DFT results

Formula & Space group & Method & Remark & Result \\
\hline
Ta$_3$Se$_2$ & I4/mmm & DFT-PBEsol & - & magnetic moment 0.00 μB/formula unit \\
GaFe$_2$B$_2$ & I4$_1$/amd & DFT (r2SCAN) & - & net magnetic moment 3.01 μB/formula unit \\
Ho3Pa3Hf2O16 & Im-3m & hybrid DFT (HSE06) & 4f moments left out & net moment per formula unit 0.00 μB \\
SnAu$_2$MgS$_4$ & P$\bar{4}$2m & DFT (r2SCAN) & - & magnetic moment per formula unit 0.00 μB \\